Calculated properties

Within r2SCAN, AlGaNbZn (I-4m2, No. 119) is found to have a formation energy from the elements of -0.31 eV atom⁻¹.
Within HSE06 + SOC, n-type conduction in WO2F2 (tungsten difluoride dioxide) (Cmcm, No. 63) is found to have a maximum S²σ/τ at 300 K of 14 ×10¹⁰ W/(m K² s), a maximum S²σ/τ at 600 K of 25 ×10¹⁰ W/(m K² s) and a maximum S²σ/τ at 900 K of 37 ×10¹⁰ W/(m K² s).
Within r2SCAN, Ba3In2Sn2 (Immm) is found to have an elastic stiffness C11 of 72.8 GPa, an elastic stiffness C12 of 15.0 GPa, an elastic stiffness C13 of 17.7 GPa, an elastic stiffness C22 of 50.5 GPa, an elastic stiffness C23 of 17.4 GPa and an elastic stiffness C33 of 63.5 GPa.
cubic lead fluoride was studied in r2SCANh, where its polycrystalline shear modulus G equals 25.3 GPa, its Young's modulus (isotropic average) equals 68.6 GPa, its isotropic Poisson's ratio equals 0.354, its C11 equals 115 GPa, its C12 equals 59.8 GPa and its C13 equals 59.8 GPa. Measurements on it find a shear modulus of 22.43 GPa (fluorite, 298 K, Hill average of single-crystal elastic constants, resonance), a Young's modulus of 60.6 GPa (β), a Poisson's ratio of 0.333 (fluorite, 300 K, Hill average of single-crystal elastic constants, ultrasonic pulse), a C11 of 88.8 GPa (fluorite, single crystal) and a C12 of 47.2 GPa (cubic, single crystal, 300 K).
CrPt2Rh (P4/mmm, No. 123) was studied in r2SCAN, where its Bader volume averaged over Cr sites equals 9.4 Å³, its Bader volume averaged over Rh sites equals 14.4 Å³ and its Bader volume averaged over Pt sites equals 16.7 Å³.
AuPdSb2Sr2 (P-6m2, No. 187) was studied in r2SCAN+rVV10, where its L* value equals 71, its CIE 1976 a* coordinate equals -6, its b* value equals 3 and its chroma in the CIE L*a*b* colour space equals 7.
Within HSE06, In2Rh2Sn (P4/mbm, No. 127) is found to have a computed bandgap energy of 0.00 eV.
a (001)-oriented K4MgO12W3 surface (P-1, No. 2) (terminated by a half-occupied layer of K, with O beneath, from the bulk band edges) was studied in r2SCAN, where its surface ionization potential equals 5.96 eV.